At the r2SCAN+U level, trigonal KSrUCl6 in P-31c shows a magnetic moment of 3.00 μB/formula unit. At the PBEsol level, LaBiFe2O6 in Pmn21 (remark: other calculations of this phase find no net moment) shows a magnetic moment per formula unit of 5.91 μB. At the r2SCAN+rVV10 level, tetragonal Hg2SnSe4 in I-4 shows a magnetic moment per formula unit of 0.00 μB. At the r2SCAN+U level, cupromolybdite (Cu3Mo2O9) shows a net moment of 0.00 μB/formula unit. At the LAK level, D022 VNi3 in I4/mmm shows a total spin moment of 0.00 μB per formula unit. At the LDA level, orthorhombic Ru2Ge3 shows a net magnetisation per formula unit of 0.00 μB. At the HSE06 level, tetragonal Cs2MoOBr5 in I4mm (remark: another spin order may be lower) shows a total spin moment of 1.00 μB per formula unit. According to r2SCAN, rhombohedral Rh4O3 in R32 has a magnetic moment per formula unit of 0.00 μB.